Crystal, Theory, Remark, Hole barrier [eV]
Mo₃Ba on top of a-ZrO₂, r²SCAN with HSE06 band edges, a learned potential made the glass; doubtful, 4.297
Zr₃Pt on top of a-Al₂O₃, r²SCAN with HSE06 band edges, a learned potential made the glass; doubtful, 4.59
largely disordered ReY on top of a-HfO₂, r²SCAN with HSE06 band edges, a learned potential made the glass; doubtful, 4.475
crystalline WAlC₂ on top of a-HfO₂, r²SCAN with HSE06 band edges, a learned potential made the glass; doubtful, 3.773